{"formula": "AgCuAl2", "sg": "P2/m", "xc": "PBEsol", "polycrystalline shear wave velocity [km s⁻¹]": 2.372, "Θ_D (elastic) [K]": 323.8}